First-principles data

r2SCAN gives the N interstitial in melt-quenched amorphous Te₃₃.₃₃O₆₆.₆₇ (mean over sites, Fermi level at the valence band's top, against N2 molecules) (remark: the same calculation in HSE06 failed its lab check; a learned potential made the glass) a formation energy in charge state +1 of 1.64 eV, a formation energy in charge state 0 of 2.95 eV, a formation energy in charge state -1 of 4.31 eV, a formation energy in charge state -2 of 6.37 eV and a formation energy in charge state -3 of 7.10 eV.
r2SCAN gives a B atom occupying a Hf site in melt-quenched amorphous Hf₃₃.₃₃O₆₆.₆₇ (mean over sites, Fermi level at the valence band's top, against α-rhombohedral B and hcp Hf) (remark: the same calculation in HSE06 failed its lab check; a learned potential made the glass) a formation energy in charge state 0 of 6.37 eV and a formation energy in charge state -1 of 6.80 eV.